DFT results

Crystal & Space group & Method & Result \\
\hline
beta-lead tellurite & - & r2SCAN & unit cell volume (Z = 4) 354.0 Å³; volume per atom 17.70 Å³ \\
IrSb2 & P21/c & PBEsol & unit cell volume (Z = 4) 263.6 Å³; volume per atom 21.96 Å³ \\
BaAgInGa$_2$ & Imm2 & SevenNet-l3i5 (machine-learned potential) & unit cell volume (10 atoms) 252.6 Å³ \\
cubic hafnium oxide & - & revPBE & unit cell volume (12 atoms) 134.0 Å³; volume per atom 11.17 Å³ \\
MoSi$_2$N$_4$ & P6$_3$/mmc & HSE06 & unit cell volume (14 atoms) 152.3 Å³ \\
S & Pm-3m & PBE+D4 & unit cell volume 16.48 Å³; number of atoms in the cell 1; volume per atom 16.48 Å³ \\
MgBeHg4S6 & Cm & HSE06 & unit cell volume 551.4 Å³; number of formula units Z 2 \\
chalcopyrite silver gallium sulfide & - & HSE06 & unit cell volume 347.6 Å³; number of formula units Z 4 \\
Hf$_6$NiSb$_2$ & P$\bar{6}$2m & PET-OMat-S (machine-learned potential) & unit cell volume (9 atoms) 187.0 Å³ \\
OsRuP$_4$ & P2$_1$/c & PBEsol & unit cell volume (Z = 2) 173.1 Å³; volume per atom 14.42 Å³ \\
CaPd$_2$Al$_2$ & P4/nmm & r2SCAN & unit cell volume (10 atoms) 188.8 Å³ \\
Rb$_2$U$_3$O$_8$(TeO$_3$)$_2$ & P$\bar{1}$ & r2SCAN+rVV10 & unit cell volume (21 atoms) 364.6 Å³ \\
YPd$_2$Sb & Fm$\bar{3}$m & r2SCAN+rVV10 & unit cell volume 306.4 Å³; number of formula units Z 4 \\
Cu$_2$ZnSnSe$_3$S & Cm & LDA & unit cell volume (Z = 2) 348.6 Å³ \\
ordered Mg$_{0.5}$Cd$_{0.5}$Se & P3m1 & LDA & unit cell volume (4 atoms) 105.0 Å³ \\
La$_5$Pb$_3$ & P6$_3$/mcm & PBE & unit cell volume 568.2 Å³; number of atoms in the cell 16; volume per atom 35.51 Å³ \\